Task: estimate the r²SCAN result for Sr2Ni3IrSn4 (P-4m2).
Answer: energy above the convex hull 31 meV atom⁻¹, cohesive energy of the solid 4.20 eV per atom, density of states at the Fermi level 0.46 per eV per atom, bare Sommerfeld coefficient 10.9 mJ/(mol K²), crystal density 8.04 g/cc and SOC-corrected formation energy -0.421 eV per atom

Task: estimate the r²SCAN result for Hf6Co5Ru (Immm).
Answer: energy above the convex hull 15 meV atom⁻¹, cohesive energy of the solid 6.15 eV per atom, density of states at the Fermi level 0.43 per eV per atom, bare Sommerfeld coefficient 12.0 mJ/(mol K²), crystal density 12.59 g/cc and SOC-corrected formation energy -0.482 eV per atom

Task: estimate the r²SCAN result for tetragonal Ba2PdPt4Sn3 (P-4m2).
Answer: energy above the convex hull 71 meV atom⁻¹, cohesive energy of the solid 4.82 eV per atom, density of states at the Fermi level 0.53 per eV per atom, bare Sommerfeld coefficient 12.5 mJ/(mol K²), crystal density 10.72 g/cc and SOC-corrected formation energy -0.717 eV per atom

Task: estimate the r²SCAN result for orthorhombic AgZn6In (Pmm2).
Answer: energy above the convex hull 83 meV atom⁻¹, cohesive energy of the solid 1.71 eV per atom, density of states at the Fermi level 0.25 per eV per atom, bare Sommerfeld coefficient 4.64 mJ/(mol K²) and crystal density 8.02 g/cc

Task: estimate the r²SCAN result for NbFeNi (Imma).
Answer: energy above the convex hull 64 meV atom⁻¹, cohesive energy of the solid 5.33 eV per atom, density of states at the Fermi level 1.27 per eV per atom, bare Sommerfeld coefficient 9.00 mJ/(mol K²) and crystal density 8.71 g/cc

Q: What does r²SCAN give for tetragonal HfZr12Zn3 (P4/mmm)?
A: The energy above the convex hull is 53 meV atom⁻¹, the cohesive energy of the solid is 5.02 eV per atom, the density of states at the Fermi level is 0.90 per eV per atom, the bare Sommerfeld coefficient is 33.8 mJ/(mol K²), the crystal density is 7.19 g/cc and the SOC-corrected formation energy is -0.075 eV per atom.

Task: estimate the r²SCAN result for monoclinic AgPd3Se6 (P21/m).
Answer: energy above the convex hull 62 meV atom⁻¹, cohesive energy of the solid 3.28 eV per atom, density of states at the Fermi level 0.25 per eV per atom, bare Sommerfeld coefficient 5.8 mJ/(mol K²) and crystal density 6.70 g/cc

Task: estimate the r²SCAN result for Zr6SnBi2 (P-62m).
Answer: energy above the convex hull 9 meV atom⁻¹, cohesive energy of the solid 5.12 eV per atom, density of states at the Fermi level 0.27 per eV per atom, bare Sommerfeld coefficient 5.67 mJ/(mol K²), crystal density 8.43 g/cc and SOC-corrected formation energy -0.437 eV per atom

Q: What does r²SCAN give for Mg5Pt2Ga5 (C2/m)?
A: The energy above the convex hull is 63 meV atom⁻¹, the cohesive energy of the solid is 3.29 eV per atom, the density of states at the Fermi level is 0.27 per eV per atom, the bare Sommerfeld coefficient is 7.7 mJ/(mol K²), the crystal density is 6.59 g/cc and the SOC-corrected formation energy is -0.442 eV per atom.

Q: What does r²SCAN give for Sc (R-3m)?
A: The energy above the convex hull is 21 meV atom⁻¹, the cohesive energy of the solid is 4.01 eV per atom, the density of states at the Fermi level is 0.78 per eV per atom, the bare Sommerfeld coefficient is 1.84 mJ/(mol K²) and the crystal density is 2.99 g/cc.
Experimentally, Sc (P63/mmc) has a cohesive energy of 377.8 kJ/mol and a Sommerfeld coefficient of 10.33 mJ/(mol K²) (zero field, at 0 K, low-temperature heat capacity). Experimentally, Sc (α, P63/mmc) has a density of 2.99 g/cm³ (293 K).

Q: What does r²SCAN give for trigonal HfZrC (P3m1)?
A: The energy above the convex hull is 59 meV atom⁻¹, the cohesive energy of the solid is 7.26 eV per atom, the density of states at the Fermi level is 0.53 per eV per atom, the bare Sommerfeld coefficient is 3.72 mJ/(mol K²), the crystal density is 9.20 g/cc and the SOC-corrected formation energy is -0.707 eV per atom.

Task: estimate the r²SCAN result for hexagonal AuNbSe2 (P63/mmc).
Answer: energy above the convex hull 64 meV atom⁻¹, cohesive energy of the solid 4.42 eV per atom, density of states at the Fermi level 0.10 per eV per atom, bare Sommerfeld coefficient 0.96 mJ/(mol K²), crystal density 8.68 g/cc and SOC-corrected formation energy -0.677 eV per atom

Q: What does r²SCAN give for FeRh2Zn (P4/mmm)?
A: The energy above the convex hull is 0.0 meV atom⁻¹, the cohesive energy of the solid is 4.65 eV per atom, the density of states at the Fermi level is 0.22 per eV per atom, the bare Sommerfeld coefficient is 2.08 mJ/(mol K²) and the crystal density is 10.2 g/cc.

Task: estimate the r²SCAN result for SrRuIrGe2 (I-4m2).
Answer: energy above the convex hull 0.0 meV atom⁻¹, cohesive energy of the solid 5.25 eV per atom, density of states at the Fermi level 0.43 per eV per atom, bare Sommerfeld coefficient 5.05 mJ/(mol K²), crystal density 9.14 g/cc and SOC-corrected formation energy -0.649 eV per atom

Q: What does r2SCAN+rVV10 give for Ba2SbAs2 (P4/mbm)?
A: The energy above the convex hull is 87 meV atom⁻¹, the cohesive energy of the solid is 3.71 eV per atom, the density of states at the Fermi level is 0.56 per eV per atom, the bare Sommerfeld coefficient is 6.55 mJ/(mol K²), the crystal density is 5.90 g/cc and the SOC-corrected formation energy is -1.036 eV per atom.

Task: estimate the r²SCAN result for orthorhombic BaAuSn (Imm2).
Answer: energy above the convex hull 0.0 meV atom⁻¹, cohesive energy of the solid 3.71 eV per atom, density of states at the Fermi level 0.27 per eV per atom, bare Sommerfeld coefficient 1.92 mJ/(mol K²), crystal density 8.53 g/cc and SOC-corrected formation energy -0.810 eV per atom

Q: What does r²SCAN give for Co5Ga4Al (P4/mmm)?
A: The energy above the convex hull is 0.0 meV atom⁻¹, the cohesive energy of the solid is 4.12 eV per atom, the density of states at the Fermi level is 0.31 per eV per atom, the bare Sommerfeld coefficient is 7.2 mJ/(mol K²) and the crystal density is 8.61 g/cc.

Task: estimate the r²SCAN result for triclinic NiPd8Au2 (P-1).
Answer: energy above the convex hull 19 meV atom⁻¹, cohesive energy of the solid 4.06 eV per atom, density of states at the Fermi level 0.87 per eV per atom, bare Sommerfeld coefficient 22.4 mJ/(mol K²), crystal density 13.01 g/cc and SOC-corrected formation energy -0.035 eV per atom

Q: What does r²SCAN give for orthorhombic Sr2SnGe3 (Pnma)?
A: The energy above the convex hull is 65 meV atom⁻¹, the cohesive energy of the solid is 3.60 eV per atom, the density of states at the Fermi level is 0.26 per eV per atom, the bare Sommerfeld coefficient is 3.60 mJ/(mol K²), the crystal density is 5.19 g/cc and the SOC-corrected formation energy is -0.515 eV per atom.

Task: estimate the r2SCAN+rVV10 result for orthorhombic Y5BiSb4 (Immm).
Answer: energy above the convex hull 1 meV atom⁻¹, cohesive energy of the solid 4.90 eV per atom, density of states at the Fermi level 0.11 per eV per atom, bare Sommerfeld coefficient 2.6 mJ/(mol K²), crystal density 6.35 g/cc and SOC-corrected formation energy -1.349 eV per atom

Q: What does r2SCAN+U give for orthorhombic CuNiAuO4 (Imma)?
A: The energy above the convex hull is 151 meV atom⁻¹, the density of states at the Fermi level is 0.36 per eV per atom, the bare Sommerfeld coefficient is 5.95 mJ/(mol K²), the crystal density is 8.09 g/cc and the SOC-corrected formation energy is -0.546 eV per atom.

Q: What does r²SCAN give for orthorhombic ZrFe6Ga6 (Immm)?
A: The energy above the convex hull is 0.0 meV atom⁻¹, the cohesive energy of the solid is 4.17 eV per atom, the density of states at the Fermi level is 0.37 per eV per atom, the bare Sommerfeld coefficient is 11.3 mJ/(mol K²) and the crystal density is 7.75 g/cc.

Q: What does r²SCAN give for tetragonal Pt7CuBi2Sb2 (I4/mmm)?
A: The energy above the convex hull is 33 meV atom⁻¹, the cohesive energy of the solid is 4.70 eV per atom, the density of states at the Fermi level is 0.59 per eV per atom, the bare Sommerfeld coefficient is 16.8 mJ/(mol K²), the crystal density is 14.03 g/cc and the SOC-corrected formation energy is -0.207 eV per atom.

Task: estimate the r²SCAN result for La3Cu2In9 (Immm).
Answer: energy above the convex hull 62 meV atom⁻¹, cohesive energy of the solid 3.40 eV per atom, density of states at the Fermi level 0.42 per eV per atom, bare Sommerfeld coefficient 14.0 mJ/(mol K²) and crystal density 7.55 g/cc